Computed values

crystal	case	method	result
R-3 CaPtF6(01-12) on Fm-3m Xe(111)	-	r2SCAN+rVV10	work of interfacial separation 0.10 J m-2; d_min (film–substrate) 3.24 Å; interface dipole potential -0.21 eV
OI-HfO2(010) slab	terminated by O over Hf, O and O	r2SCAN	O surface-atom displacement along the outward normal, referenced to the slab center -0.01 Å